Simulation summary

Formula & Space group & Functional & Result \\
\hline
SbAlP$_{2}$ & R3m, rhombohedral & PBE & cell volume V (hexagonal axes) 321.1 Å³; number of atoms in the cell 12 \\
Sn2GeSi9 & P3m1 & HSE12 & volume of the unit cell 268.3 Å³; number of atoms in the cell 12 \\
Tl3In5Te4 & P3m1 & r²SCAN & unit cell volume (Z = 1) 402.0 Å³; volume per atom 33.50 Å³ \\
Ge$_{2}$Sb$_{2}$Se$_{2}$S$_{3}$ & Cm, monoclinic & MACE-MPA-0 (machine-learned potential) & unit-cell volume 473.1 Å³; number of formula units Z 2; volume per atom 26.28 Å³ \\
GaTh & Cmcm, orthorhombic & r²SCAN & unit cell volume (8 atoms) 205.9 Å³ \\
BAlN2 & Pca21 & LDA & unit cell volume (Z = 4) 122.4 Å³; volume per atom 7.650 Å³ \\
potassium germanide & I4$_{1}$/acd, tetragonal & r²SCAN & unit-cell volume 2001 Å³; number of formula units Z 32; volume per atom 31.27 Å³ \\
PbSi$_{5}$Ge$_{3}$C$_{3}$ & Cm, monoclinic & LDA & cell volume V (Z = 2) 383.0 Å³; volume per atom 15.96 Å³ \\
AuNiZrSi$_{2}$ & I$\bar{4}$m2, tetragonal & r²SCAN & volume of the conventional unit cell 152.7 Å³; number of atoms in the cell 10 \\
sodium triniobate & C2/c, monoclinic & r²SCAN & volume of the unit cell (48 atoms) 587.1 Å³ \\
Ag$_{8}$Ta & I4/mmm, tetragonal & EAM (force field) & cell volume V 318.5 Å³; number of atoms in the cell 18 \\
VW$_{3}$Si$_{8}$ & P2/m, monoclinic & PBEsol & conventional cell volume (12 atoms) 158.7 Å³; volume per atom 13.23 Å³ \\
BaSb$_{2}$O$_{4}$ & R$\bar{3}$m, rhombohedral & optB88-vdW & volume of the unit cell (hexagonal axes, 21 atoms) 430.7 Å³ \\
PtRbCsS$_{2}$ & Imm2, orthorhombic & r2SCAN+rVV10 & cell volume V (10 atoms) 272.2 Å³; volume per atom 27.22 Å³ \\
BaIn2Se2 & R-3m & rev-vdW-DF2 & unit cell volume (hexagonal axes) 478.4 Å³; number of formula units Z 3; volume per atom 31.89 Å³ \\
tetragonal cerium dicarbide & I4/mmm, tetragonal & r2SCAN-L & unit cell volume (Z = 2) 94.20 Å³ \\
ZnGeS3 & R-3 & HSE06 & volume of the conventional unit cell (hexagonal axes, Z = 6) 614.8 Å³ \\
GaInSe$_{3}$ & P6$_{3}$/mmc, hexagonal & MACE-MPA-0 (machine-learned potential) & cell volume 255.9 Å³; number of formula units Z 2 \\
Al$_{4}$Re$_{5}$Si$_{6}$ & I4, tetragonal & r²SCAN & unit cell volume (Z = 2) 400.2 Å³ \\
Ni$_{5}$Pt$_{2}$Co$_{2}$ & C2/m, monoclinic & SevenNet-0 (machine-learned potential) & cell volume V (Z = 2) 215.4 Å³ \\
Sn$_{4}$InMg$_{2}$Cu$_{9}$Te$_{16}$ & P$\bar{4}$, tetragonal & r2SCAN+rVV10 & unit cell volume 930.9 Å³; number of formula units Z 1; volume per atom 29.09 Å³ \\
Mg$_{2}$ZnS$_{2}$Se & C2, monoclinic & PET-OMAD-S (machine-learned potential) & unit cell volume 222.1 Å³; number of formula units Z 2 \\
SnTiBa$_{2}$Se$_{6}$ & Fm$\bar{3}$m, cubic & r²SCAN & volume of the conventional unit cell 1118 Å³; number of atoms in the cell 40; volume per atom 27.94 Å³ \\
MoLi$_{2}$Na$_{2}$O$_{4}$ & C2/m, monoclinic & r²SCAN & unit cell volume (Z = 2) 205.7 Å³ \\